formula & space group & case & theory & remark & result & measured \\
\hline
C18H20CuN6O8 & P-1 & - & r²SCAN+rVV10 & - & Pugh's ratio B/G 2.33; longitudinal wave speed c$_L$ 4.81 km/s; S-wave velocity V$_S$ 2.51 km/s; average sound speed v$_{avg}$ 2.81 km/s; Debye characteristic temperature 406 K; theoretical minimum κ$_L$ 1.3 W/(m K) & - \\
Dy$_2$B$_4$C & Immm & electron carriers & r²SCAN+SOC & The undoped crystal's own electrons and holes change the coefficient by 10 μV/K or more up to 10²¹ per cm³ at 300 K, up to 10²¹ at 600 K and up to 10²¹ at 900 K, and the second set's often at heavier doping and lower temperature too. Those values hang on the overlap, and on giving electrons and holes the same relaxation time. r2SCAN can close a real gap & peak relaxation-time-normalized power factor at 300 K 0.66 ×10¹⁰ W/(m K² s); peak relaxation-time-normalized power factor at 600 K 1.9 ×10¹⁰ W/(m K² s); peak relaxation-time-normalized power factor at 900 K 3.0 ×10¹⁰ W/(m K² s) & - \\
Li$_2$SnTeO$_6$ & Pnn2 & - & r²SCAN & - & low-frequency dielectric constant 13 & - \\
Ti$_4$Ru & R$\bar{3}$m & - & r²SCAN & - & cell parameter a 4.461 angstrom; unit cell dimension c 13.86 angstrom; theoretical density 6.100 g cm⁻³; mean nearest-neighbour (NN) spacing 2.599 angstrom; average distance between Ti and its 4 nearest neighbours 2.670 angstrom & - \\
HoYO$_2$Te & P2$_1$/m & - & r²SCAN & - & volume 20 Å^3/atom & - \\
WTa2Ru5 & Fmm2 & - & r²SCAN & - & electronic density of states near the Fermi level (within about 0.4 eV) 0.821 states/eV per atom; Γ-point frequency of the computational cell's topmost phonon branch 248.5 1/cm & - \\
ScV$_4$Mn$_5$ & P4/mmm & - & r²SCAN+SOC & - & spin-only saturation magnetization μ₀M_s 0.38 T & - \\
Mg$_3$Ni$_5$O$_8$ & R$\bar{3}$m & - & r²SCAN+U and HSE06 & - & frequency of the strongest IR mode 396 1/cm; infrared intensity I$_{IR}$ of the strongest IR-active phonon 4767 km/mol; combined IR intensity of all vibrational modes 9145 km/mol; largest ω$_{LO}$ among the polar modes 647 1/cm & - \\
Pd$_2$Al$_{13}$ & I4/m & - & r²SCAN & - & magnetization M 0.0 Bohr magnetons per atom & - \\
BaSc4Ga5 & P4/mmm & - & BEEF-vdW & doubtful & electronic density of states near the Fermi level (within about 0.2 eV) 0.588 states/eV per atom & - \\
Y$_2$Sc$_3$Sb$_2$ & C2/m & - & r²SCAN+rVV10 & - & d$_{NN}$(Sc–Sb) 2.89 angstrom; d$_{NN}$(Y–Sb) 3.12 angstrom & - \\
ordered TiIrGa$_{0.5}$Al$_{0.5}$ & P$\bar{6}$m2 & - & r²SCAN & - & logarithmic derivative of the magnetic moment with respect to volume 2.70; bulk modulus 185 GPa & - \\
SrBr$_2$ & Pnma & positive charge carriers (holes) & r²SCAN+SOC & - & Seebeck coefficient S at T = 300 K and doping concentration 1e+18 cm⁻³ 631 uV/K; Seebeck coefficient S at T = 300 K and doping concentration 1e+19 cm⁻³ 435 uV/K; Seebeck coefficient S at T = 300 K and doping concentration 1e+20 cm⁻³ 252 uV/K; Seebeck coefficient S at T = 300 K and doping concentration 1e+21 cm⁻³ 109 uV/K & - \\
Ba$_3$SrIr & Cc & - & r²SCAN+rVV10 & - & formation energy -0.2 eV atom⁻¹ & - \\
ZrNbAlC (11$\bar{2}$0) surface & P$\bar{6}$m2 & 4.8-Å-thick slab & SevenNet-l3i5 (machine-learned potential) & - & surface formation energy 2.1 J m-2 & - \\
Tl2CdSnSe4 & I-42m & - & r²SCAN+rVV10 shifted to the HSE06 gap & - & long-wavelength limit of the optical refractive index n$_∞$ 2.95; ε$_∞$ 8.70; n at 589 nm 3.52; static electronic birefringence 0.110; birefringence Δn at 589 nm 0.091; photon energy at which the direct absorption coefficient reaches 1 μm⁻¹ 2.12 eV & - \\
Ra2PbF6 & Immm & - & r²SCAN shifted to the HSE06 gap & - & photon energy at which the direct absorption coefficient reaches 1 μm⁻¹ 6.66 eV; theoretical absorption onset relative to the band gap 0.45 eV; photon energy at which the direct absorption coefficient reaches 10 μm⁻¹ 6.91 eV; α at 589 nm (direct transitions only) 0.00 per μm; ideal PCE at 0.5 μm absorber thickness (direct transitions only) 0.0 % & - \\
La$_4$Ni$_3$Al$_{16}$ & P4/mmm & - & r²SCAN & - & theoretical E$_g$ 0.0 eV & - \\
NaPa(AsO4)2 & I-4m2 & - & r²SCAN & - & average Bader volume per Na atom 7.4 Å³; average Bader volume per Pa atom 14.9 Å³; average Bader volume per As atom 7.7 Å³; average Bader volume per O atom 14.8 Å³ & - \\
ScSnSe$_3$ & Cmc2$_1$ & electron carriers & HSE06+SOC & - & Seebeck coefficient S at T = 300 K and doping concentration 1e+18 cm⁻³ 2 uV/K; Seebeck coefficient S at T = 300 K and doping concentration 1e+19 cm⁻³ 2 uV/K; Seebeck coefficient S at T = 300 K and doping concentration 1e+20 cm⁻³ 2 uV/K; Seebeck coefficient S at T = 300 K and doping concentration 1e+21 cm⁻³ 3 uV/K & - \\
BaHgSn & P6$_3$/mmc & positive charge carriers (holes) & r²SCAN+SOC & The undoped crystal's own electrons and holes change the coefficient by 10 μV/K or more up to 10²⁰ per cm³ at 300 K, up to 10²⁰ at 600 K and up to 10²⁰ at 900 K, and the second set's often at heavier doping and lower temperature too. Those values, of which some even have their sign reversed, hang on the overlap, and on giving electrons and holes the same relaxation time. r2SCAN can close a real gap & Seebeck coefficient S at T = 900 K and doping concentration 1e+18 cm⁻³ -36 uV/K; Seebeck coefficient S at T = 900 K and doping concentration 1e+19 cm⁻³ -34 uV/K; Seebeck coefficient S at T = 900 K and doping concentration 1e+20 cm⁻³ -14 uV/K; Seebeck coefficient S at T = 900 K and doping concentration 1e+21 cm⁻³ 65 uV/K & - \\
SrCa$_2$BiN & P4/mmm & Li$_{\mathrm{Sr}}$, at the defect's most favorable μ limit & r²SCAN+rVV10 with HSE06 band edges & - & defect formation enthalpy with the Fermi energy at midgap 0.81 eV & - \\
YScTe$_4$ & C2/c & - & PET-OMAD-S (machine-learned potential) & - & volume 28 Å^3/atom & - \\
CuMoF5 & P-1 & start: HSE06 & G₀W₀@HSE06 & - & bandgap from single-shot GW on top of HSE06 3.79 eV; spin-conserving E$_g$^dir (G0W0/HSE06) 3.80 eV; exchange splitting of the conduction band minimum from G0W0 on top of HSE06 0.00 eV; VBM spin splitting (G0W0, HSE06 starting point) 0.00 eV & - \\
V$_6$Au & R$\bar{3}$ & - & r²SCAN & - & electronic DOS at the Fermi energy 0.84 per eV per atom & - \\
MgRh$_3$B & Pm$\bar{3}$m & - & GGA-PBEsol & - & lowest zone-center optical phonon frequency (negative if imaginary) 112.5 1/cm; electron-phonon coupling constant λ 0.392; electron mean free path (EMFP) at 300 K 4.961 nm & - \\
Cs2Mg2W3O12 & P213 & - & HSE & - & theoretical E$_g$ 6.4 eV & - \\
AlP(001) contacted by LaPd$_5$ & - & - & r²SCAN with HSE06 band edges & this method failed its lab check & n-type Schottky barrier 0.75 eV; p-type Schottky barrier 1.50 eV & - \\
Ti$_2$Mn$_4$Al$_3$ & P$\bar{3}$m1 & - & vdW-DF-C09 & - & electronic density of states near the Fermi level (within about 0.2 eV) 0.589 states/eV per atom; spin polarization near the Fermi level -84.76 %; maximum local spin moment 1.397 μB & - \\
Sr$_2$Ag$_6$Zn & P$\bar{3}$m1 & - & r²SCAN & - & real permittivity ε′ at 633 nm -15; ε″(633 nm) 11 & - \\
Mg$_{11}$Ni$_4$Sn$_9$ & Cmmm & - & r²SCAN & - & Ni 3d orbital occupancy per atom 9.1; band center ε_3d − E$_F$ of occupied Ni states -1.83 eV; Sn 5s orbital occupancy per atom 1.7; band center ε_5s − E$_F$ of occupied Sn states -7.47 eV; Sn 5p orbital occupancy per atom 3.4; band center ε_5p − E$_F$ of occupied Sn states -3.04 eV & - \\
LiInS2 & Pna21 & - & HSE & - & theoretical minimum vertical gap between the valence and conduction bands 3.32 eV; theoretical band gap in the presence of spin-orbit coupling 3.30 eV & band gap 3.57 eV (orthorhombic, direct), band gap 3.59 eV (298 K) \\